Simulation summary

Crystal & Symmetry & Functional & Result \\
\hline
AlZn2AsO6 & C2/c & DFT-r2SCAN & principal component of the electric field gradient at the zinc site -2.98 ×10²¹ V/m²; electric field gradient asymmetry η at the zinc nucleus 0.41; magnitude of the Zn quadrupole coupling constant 8.80 MHz; maximum zinc nuclear quadrupole resonance (NQR) frequency 2.56 MHz; principal component of the electric field gradient at the aluminum site 1.87 ×10²¹ V/m²; electric field gradient asymmetry η at the aluminum nucleus 0.03 \\
Na3BiCd2O6 & C2/m & DFT-r2SCAN & principal component of the electric field gradient at the bismuth site -4.38 ×10²¹ V/m²; electric field gradient asymmetry η at the bismuth nucleus 0.86; magnitude of the Bi quadrupole coupling constant 44.7 MHz; maximum bismuth nuclear quadrupole resonance (NQR) frequency 6.98 MHz; principal component of the electric field gradient at the cadmium site 5.29 ×10²¹ V/m²; electric field gradient asymmetry η at the cadmium nucleus 0.19 \\
NaGeTaO5 & C2/c & DFT-r2SCAN & principal component of the electric field gradient at the sodium site 1.28 ×10²¹ V/m²; electric field gradient asymmetry η at the sodium nucleus 0.51; magnitude of the Na quadrupole coupling constant 3.22 MHz; maximum sodium nuclear quadrupole resonance (NQR) frequency 1.68 MHz; principal component of the electric field gradient at the germanium site -1.91 ×10²¹ V/m²; electric field gradient asymmetry η at the germanium nucleus 0.76 \\
ordered Au2Ga0.5Al0.5 & P4/mmm & DFT-r2SCAN & principal component of the electric field gradient at the gallium site -1.29 ×10²¹ V/m²; electric field gradient asymmetry η at the gallium nucleus 0.00; magnitude of the Ga quadrupole coupling constant 5.35 MHz; maximum gallium nuclear quadrupole resonance (NQR) frequency 2.67 MHz; principal component of the electric field gradient at the aluminum site -0.51 ×10²¹ V/m²; electric field gradient asymmetry η at the aluminum nucleus 0.00 \\
AgPd9Cr2 & P4/mmm & DFT-r2SCAN & principal component of the electric field gradient at the chromium site 0.71 ×10²¹ V/m²; electric field gradient asymmetry η at the chromium nucleus 0.00; magnitude of the Cr quadrupole coupling constant 2.57 MHz; maximum chromium nuclear quadrupole resonance (NQR) frequency 1.29 MHz; principal component of the electric field gradient at the silver site 1.02 ×10²¹ V/m²; electric field gradient asymmetry η at the silver nucleus 0.00 \\
Cu4PdLa2Ge3 & P-4m2 & DFT-r2SCAN & principal component of the electric field gradient at the lanthanum site -2.99 ×10²¹ V/m²; electric field gradient asymmetry η at the lanthanum nucleus 0.78; magnitude of the La quadrupole coupling constant 14.9 MHz; maximum lanthanum nuclear quadrupole resonance (NQR) frequency 2.99 MHz; principal component of the electric field gradient at the palladium site 10.1 ×10²¹ V/m²; electric field gradient asymmetry η at the palladium nucleus 0.00 \\
dichromium nitride & P2/c & DFT-r2SCAN & principal component of the electric field gradient at the chromium site 2.11 ×10²¹ V/m²; electric field gradient asymmetry η at the chromium nucleus 0.43; magnitude of the Cr quadrupole coupling constant 7.66 MHz; maximum chromium nuclear quadrupole resonance (NQR) frequency 3.95 MHz; principal component of the electric field gradient at the nitrogen site 0.65 ×10²¹ V/m²; electric field gradient asymmetry η at the nitrogen nucleus 0.49 \\
PdCuSe & C2/m & DFT-r2SCAN & principal component of the electric field gradient at the copper site -3.10 ×10²¹ V/m²; electric field gradient asymmetry η at the copper nucleus 0.59; magnitude of the Cu quadrupole coupling constant 16.5 MHz; maximum copper nuclear quadrupole resonance (NQR) frequency 8.72 MHz; principal component of the electric field gradient at the selenium site 6.08 ×10²¹ V/m²; electric field gradient asymmetry η at the selenium nucleus 0.50 \\
Ni6YGe4 & P-6m2 & DFT-r2SCAN & principal component of the electric field gradient at the yttrium site -3.91 ×10²¹ V/m²; electric field gradient asymmetry η at the yttrium nucleus 0.00 \\
K3Y3ZrS8 & R-3m & r2SCAN+rVV10 & principal component of the electric field gradient at the potassium site -2.01 ×10²¹ V/m²; electric field gradient asymmetry η at the potassium nucleus 0.26; magnitude of the K quadrupole coupling constant 2.93 MHz; maximum potassium nuclear quadrupole resonance (NQR) frequency 1.48 MHz; principal component of the electric field gradient at the yttrium site 2.54 ×10²¹ V/m²; electric field gradient asymmetry η at the yttrium nucleus 0.17 \\
BaPdAgSn2 & P4/nmm & DFT-r2SCAN & principal component of the electric field gradient at the barium site 3.75 ×10²¹ V/m²; electric field gradient asymmetry η at the barium nucleus 0.00; magnitude of the Ba quadrupole coupling constant 21.4 MHz; maximum barium nuclear quadrupole resonance (NQR) frequency 10.7 MHz; principal component of the electric field gradient at the palladium site -1.01 ×10²¹ V/m²; electric field gradient asymmetry η at the palladium nucleus 0.00 \\
Y3CBi & Pm-3m & DFT-r2SCAN & principal component of the electric field gradient at the yttrium site -25.7 ×10²¹ V/m²; electric field gradient asymmetry η at the yttrium nucleus 0.00; principal component of the electric field gradient at the carbon site 0.00 ×10²¹ V/m²; principal component of the electric field gradient at the bismuth site 0.00 ×10²¹ V/m² \\
GaNi2LaGe & P4/nmm & DFT-r2SCAN & principal component of the electric field gradient at the lanthanum site 5.25 ×10²¹ V/m²; electric field gradient asymmetry η at the lanthanum nucleus 0.00; magnitude of the La quadrupole coupling constant 26.1 MHz; maximum lanthanum nuclear quadrupole resonance (NQR) frequency 5.60 MHz; principal component of the electric field gradient at the gallium site -2.97 ×10²¹ V/m²; electric field gradient asymmetry η at the gallium nucleus 0.00 \\
RuNa4H6 & R-3c & DFT-r2SCAN & principal component of the electric field gradient at the ruthenium site 1.04 ×10²¹ V/m²; electric field gradient asymmetry η at the ruthenium nucleus 0.00; magnitude of the Ru quadrupole coupling constant 11.6 MHz; maximum ruthenium nuclear quadrupole resonance (NQR) frequency 3.47 MHz; principal component of the electric field gradient at the hydrogen site 0.83 ×10²¹ V/m²; electric field gradient asymmetry η at the hydrogen nucleus 0.08 \\
Rh4Zn3Ga & P4/mmm & DFT-r2SCAN & principal component of the electric field gradient at the rhodium site 1.24 ×10²¹ V/m²; electric field gradient asymmetry η at the rhodium nucleus 0.72; principal component of the electric field gradient at the gallium site 0.11 ×10²¹ V/m²; electric field gradient asymmetry η at the gallium nucleus 0.00; magnitude of the Ga quadrupole coupling constant 0.448 MHz; maximum gallium nuclear quadrupole resonance (NQR) frequency 0.224 MHz \\
GaZn2NiBa & P4/mmm & DFT-r2SCAN & principal component of the electric field gradient at the barium site 0.45 ×10²¹ V/m²; electric field gradient asymmetry η at the barium nucleus 0.00; magnitude of the Ba quadrupole coupling constant 2.59 MHz; maximum barium nuclear quadrupole resonance (NQR) frequency 1.30 MHz; principal component of the electric field gradient at the nickel site 1.51 ×10²¹ V/m²; electric field gradient asymmetry η at the nickel nucleus 0.00 \\